Computed values

compound, space group, case, functional, electronic specific-heat coefficient γ [mJ/(mol K²)]
La₂MnIr₃P₄, P-4m2, -, PBEsol+DMFT, 17.83
NbCr₃C₄, Fmm2, -, PBEsol+DMFT, 9.864
FeCo₇, Fm-3m, -, PBEsol+DMFT, 98.40
Fe₃Sn₂, R-3m, +3% uniaxial deformation along [0001], PBEsol+DMFT, 131.15
Cu4NiSi2S7, C2, at 1.5 GPa, PBEsol+DMFT, 34.99
RhAg₅, P4/mmm, -, PBEsol+DMFT, 15.960
Ta₃Mn₈Hg, P3m1, -, PBEsol+DMFT, 42.49
TiTa2Mn3, P4/mmm, -, PBEsol+DMFT, 18.600
Cr5B3, I4/mcm, -1.5% biaxial strain in the (001) plane, PBEsol+DMFT, 17.648
WMo₂Al₈ (100), C2/m, 4.5 Å thick film, PBEsol+DMFT, 11.23
Pd₈CuAg, P4/m, -, PBEsol+DMFT, 47.11
ScTi₄Al₅, P4/mmm, -, PBEsol+DMFT, 27.18
NbWSSe₃, P3m1, -, PBEsol+DMFT, 7.980
Ti5NbZn6, Immm, -, PBEsol+DMFT, 40.21
Mn₃Mo, Immm, -, PBEsol+DMFT, 56.12
ScTi3N4, Pm-3m, on the lattice of ScHf3N4, PBEsol+DMFT, 11.496
BaFeCoP₂ (100), I-4m2, 7.4 Å thick film, PBEsol+DMFT, 19.995
RhCo₅Ni₂, Pmmn, -, PBEsol+DMFT, 142.24
CoRu₇, Fm-3m, -, PBEsol+DMFT, 24.888
NiCoSe₃, Cmc2₁, -, PBEsol+DMFT, 9.105
CaRu2GeAs, I4mm, -, PBEsol+DMFT, 7.485
Sn₂MoSe₂Te₄, P3m1, -, PBEsol+DMFT, 8.874
WNi₃In₂, P4/mmm, -, PBEsol+DMFT, 11.640
Lu2Fe17, R-3m, -, PBEsol+DMFT, 293.4